Task: estimate the r2SCAN+rVV10 result for the cesium rubidium gold phosphide CsRb3Au2P2 (#6).
Answer: conventional cell volume 249.4 Å³ and number of atoms in the cell 8

Q: What does DFT-r2SCAN give for EuScReH6 (F-43m)?
A: The conventional cell volume is 357.8 Å³, the number of formula units Z is 4 and the volume per atom is 9.940 Å³.

Q: What does DFT-r2SCAN give for intermetallic ScHfIn4 (#216)?
A: The conventional cell volume (24 atoms) is 539.8 Å³.

Q: What does DFT (LDA) give for aluminum trichloride (#148)?
A: The conventional cell volume (hexagonal axes) is 495.1 Å³ and the number of formula units Z is 6.

Task: estimate the MACE-MPA-0 (machine-learned potential) result for intermetallic Re2CoGa (#225).
Answer: conventional cell volume 218.1 Å³, number of formula units Z 4 and volume per atom 13.63 Å³

Task: estimate the DFT-r2SCAN result for the scandium palladium gallium germanide Sc3PdGa3Ge2 (#189).
Answer: conventional cell volume (Z = 1) 156.7 Å³

Task: estimate the DFT-r2SCAN result for the hafnium molybdenum tungsten nitride Hf3Mo2WN6 (#155).
Answer: conventional cell volume (hexagonal axes, 36 atoms) 453.6 Å³

Task: estimate the PET-MAD-S 1.6 (machine-learned potential) result for intermetallic Mg3Ru2 (#213).
Answer: conventional cell volume 327.2 Å³ and number of atoms in the cell 20